Calculated properties

1. SrCoMoN3 (P21/m): r2SCAN formation energy -0.57 eV/atom
2. HfMgZn (I4mm, no. 107): r2SCAN formation energy -0.08 eV/atom